## cotunnite-type SnCl2 [Pnma]
r2SCAN+rVV10 results
mean on-site force constant Φ_ii of Sn: 61 N/m
mean on-site force constant Φ_ii of Cl: 49 N/m

## WC-type MoC
r²SCAN results
mean on-site force constant Φ_ii of Mo: 473 N/m
mean on-site force constant Φ_ii of C: 255 N/m

## pyrite-type SiP2 [Pa-3]
r²SCAN results
mean on-site force constant Φ_ii of Si: 163 N/m
mean on-site force constant Φ_ii of P: 207 N/m

## PON [I212121]
r²SCAN results
mean on-site force constant Φ_ii of P: 897 N/m
mean on-site force constant Φ_ii of O: 393 N/m
mean on-site force constant Φ_ii of N: 538 N/m

## CuMnO3 [P-1]
r2SCAN+U results
mean on-site force constant Φ_ii of Cu: 181 N/m
mean on-site force constant Φ_ii of Mn: 434 N/m
mean on-site force constant Φ_ii of O: 229 N/m

## Mg4TiN4 [P-1]
r²SCAN results
mean on-site force constant Φ_ii of Mg: 156 N/m
mean on-site force constant Φ_ii of Ti: 475 N/m
mean on-site force constant Φ_ii of N: 231 N/m

## orthorhombic MoCr2Si6 [C222]
r²SCAN results
mean on-site force constant Φ_ii of Mo: 391 N/m
mean on-site force constant Φ_ii of Cr: 271 N/m
mean on-site force constant Φ_ii of Si: 200 N/m

## tetragonal Ba4BiSbO [I4mm]
r2SCAN+rVV10 results
mean on-site force constant Φ_ii of Ba: 58 N/m
mean on-site force constant Φ_ii of Bi: 49 N/m
mean on-site force constant Φ_ii of Sb: 59 N/m
mean on-site force constant Φ_ii of O: 65 N/m

## orthorhombic NaClO4 [Cmcm]
r²SCAN results
mean on-site force constant Φ_ii of Na: 35 N/m
mean on-site force constant Φ_ii of Cl: 1354 N/m
mean on-site force constant Φ_ii of O: 355 N/m

## orthorhombic Ba4Mn2O7 [Cmce]
r2SCAN+U results
mean on-site force constant Φ_ii of Ba: 111 N/m
mean on-site force constant Φ_ii of Mn: 308 N/m
mean on-site force constant Φ_ii of O: 128 N/m

## rhombohedral Sr4PtO6 [R-3c]
r²SCAN results
mean on-site force constant Φ_ii of Sr: 129 N/m
mean on-site force constant Φ_ii of Pt: 610 N/m
mean on-site force constant Φ_ii of O: 152 N/m

## RbCd(CO3)F [P-6c2]
r²SCAN results
mean on-site force constant Φ_ii of Rb: 46 N/m
mean on-site force constant Φ_ii of Cd: 146 N/m
mean on-site force constant Φ_ii of C: 888 N/m
mean on-site force constant Φ_ii of O: 390 N/m
mean on-site force constant Φ_ii of F: 57 N/m

## Chevrel-phase Mo3S4
r²SCAN results
mean on-site force constant Φ_ii of Mo: 268 N/m
mean on-site force constant Φ_ii of S: 172 N/m

## monoclinic Sc2Ti2O7 [C2/m]
r²SCAN results
mean on-site force constant Φ_ii of Sc: 238 N/m
mean on-site force constant Φ_ii of Ti: 498 N/m
mean on-site force constant Φ_ii of O: 220 N/m

## monoclinic NiMnS4 [C2/m]
r2SCAN+rVV10 results
mean on-site force constant Φ_ii of Ni: 234 N/m
mean on-site force constant Φ_ii of Mn: 198 N/m
mean on-site force constant Φ_ii of S: 139 N/m

## triclinic MgFeV(P2O7)2 [P1]
r2SCAN+U results
mean on-site force constant Φ_ii of Mg: 153 N/m
mean on-site force constant Φ_ii of Fe: 270 N/m
mean on-site force constant Φ_ii of V: 341 N/m
mean on-site force constant Φ_ii of P: 1014 N/m
mean on-site force constant Φ_ii of O: 371 N/m